Computed values

Task: estimate the r2SCAN meta-GGA result for fischesserite Ag3AuSe2.
Answer: electron effective mass m* 0.21 m0

Task: estimate the HSE06 hybrid DFT result for Al1 C1 N1 Si1 (#31).
Answer: average volume per atom 10.3 Å3/atom